Simulation summary

- orthorhombic Ba$_2$Ge$_2$Te$_5$ (010) surface [Pna2$_1$]: r²SCAN+rVV10 surface energy 0.46 J/m^2
- monoclinic Ga$_2$Ni$_4$Y$_2$Sr (110) surface [C2/m], 7.6 Å thick: PET-OMat-S (machine-learned potential) surface energy 1.22 J/m^2
- Fe9Ga [P4/m], (211) surface: r2SCAN surface energy 2.50 J/m^2
- rhombohedral Sc$_2$(CN$_2$)$_3$ (scandium carbodiimide) [R$\bar{3}$c], (01$\bar{1}$2) slab, N termination above C: r2SCAN surface energy 0.55 J/m^2
- BeZnS2 [Pmn21], (110) surface, 9.7 Å film: HSE06 surface energy 1.08 J/m^2
- tetragonal SnTiZr (001) surface [I4/mmm], 7.8 Å thick: r2SCAN surface energy 1.36 J/m^2
- monoclinic Ir$_2$Ba$_2$BGe$_2$ (010) surface [C2/m], 10.7 Å thick: r2SCAN surface energy 1.13 J/m^2
- monoclinic Cu$_6$I$_5$Br (20$\bar{1}$) surface [Cm]: r²SCAN+rVV10 surface energy 0.31 J/m^2